Calculated properties

r²SCAN+rVV10 with HSE06 band edges gives the cubic ZnS(110)/orthorhombic CaTiO3(010) heterointerface, lattice match 4 a VBM of ZnS relative to CaTiO3 of 2.00 eV and a CBM of ZnS relative to CaTiO3 of 1.48 eV. r2SCAN predicts that LiN2HO6 (space group C2/c, #15) has an electron DOS effective mass of 6.8 m_e, an effective density of states at the conduction band edge at 300 K of 4.5e+20 cm^-3, an energy of the next conduction band above the lowest one of 0.14 eV, an effective hole mass of 5.9 m_e, a density of states effective mass of holes of 7.0 m_e and a valence-band effective DOS at 300 K of 4.6e+20 cm^-3. r2SCAN predicts that FePt4Zn3 (space group Pmma, #51) has a magnitude of the Fe spin magnetic moment with spin-orbit coupling of 3.41 Bohr magnetons and a net spin moment μ_S from a spin-orbit calculation of 3.87 μB per formula unit. r²SCAN+rVV10 gives Ac4SiS3 (space group I4/mmm, #139) a lightness (L*) of 57, a CIE 1976 a* coordinate of 4, a yellowness (b*) of 9 and a colour coordinate C* (CIELAB) of 10. PBEsol gives InGaBP3 (space group P3m1, #156) a unit cell dimension a of 3.726 Å, a unit-cell parameter c of 9.369 Å, a mass density of 4.250 g/cm³, a mean nearest-neighbor separation of 2.196 Å, a shortest center-to-vertex distance in the B coordination polyhedron of 1.939 Å and a longest B–neighbour distance in the first coordination sphere of 1.939 Å. HSE06+D3(BJ) predicts that a sheet of GeSeTe (space group Pmm2, #25) (3 layers) has an average DOS within approximately ±0.2 eV of the Fermi level of 0.169 states/eV per atom. r²SCAN+rVV10 predicts that Rb2LaPuSe4 (space group P2/m) has a minimum Pu–Se interatomic distance of 2.96 Å, a minimum La–Se interatomic distance of 3.01 Å and a minimum Rb–Se interatomic distance of 3.42 Å. r²SCAN+rVV10 with HSE06 band edges predicts that the point defect Ge_{i} in alpha-GeTe (space group R3m, #160) (in the growth that favours it most) has a defect formation energy at the valence band maximum (q = +4) of 2.44 eV, a defect formation energy at the valence band maximum (q = +3) of 2.41 eV, a defect formation energy at the valence band maximum (q = +2) of 1.87 eV, a defect formation energy at the valence band maximum (q = +1) of 2.15 eV, a defect formation energy at the valence band maximum (q = 0) of 2.17 eV and a defect formation energy at the valence band maximum (q = -1) of 2.64 eV.